Crystal; Space group; Case; Theory; Remark; Surface formation energy [J m-2]
trigonal Li₃BaYCd₂Sb₄(011̄2); P3m1, No. 156; -; r²SCAN; -; 0.4
tetragonal Hf₃Pd₅(1 1 0); P4/mmm, No. 123; t_film = 12.0 Å; r²SCAN; -; 1.6
Ga(NO2)(NO3)4; C2; (20-1) surface; r²SCAN+rVV10; -; 0.2
alforsite (barium chloride phosphate); -; (0001)-oriented surface; r²SCAN; may be polar; 1.0
monoclinic K₂S₂O₅(0 1 0); P2₁/m, No. 11; t_film = 12.3 Å; PBEsol; -; 0.3
orthorhombic V₅Si₄(1 1 0); Pnma, No. 62; -; r²SCAN; -; 2.2
orthorhombic ScNiIn(1 0 1); Pmma, No. 51; spin polarization neglected; r²SCAN; -; 1.4
hexagonal Ta₆Nb₃Tl₃N₄(0001); P6₃/mcm, No. 193; -; PBEsol; -; 0.6
Sc2Pd3PtGa2; Pmc21; (001) surface, another cut; r²SCAN; -; 1.4
Nb2V; I4/mmm; (110) surface; r²SCAN; -; 2.2
L12 CrPt₃(1 1 1); Pm3̄m, No. 221; outermost layer CrPt₃, subsurface CrPt₃; r²SCAN; -; 1.9
orthorhombic SrCd₃O₄(0 1 0); Cmmm, No. 65; -; r²SCAN; -; 0.7
tetragonal Ti₆Sn₂O(1 0 1); I4/mmm, No. 139; -; r²SCAN; -; 1.4
Ga2Se3; R-3m; (11-26) surface; r²SCAN+rVV10; perhaps lowered by a distortion; 0.2
tetragonal Hf₂TiNi(1 1 0); P4/mmm, No. 123; t_film = 6.6 Å; PET-OMat-S (machine-learned potential); -; 1.5
orthorhombic V₅B₆(1 3 1); Cmmm, No. 65; -; r²SCAN; -; 3.2